Compound; Symmetry; Theory; Surface energy of the lowest termination of the easiest face at the N-rich limit [J/m²]; Work function of the lowest termination of the easiest face at the N-rich limit [eV]
rhombohedral Th2CN; R-3m, no. 166; DFT (r2SCAN); 0.99; 1.77